First-principles data

rigid-ion Morse (force field) run on anatase-type SnO2 in I41/amd finished: cell volume (12 atoms) = 158.7 Å³
DFT (r2SCAN) run on V3Au2 in #139 finished: volume of the unit cell = 148.5 Å³, number of atoms in the cell = 10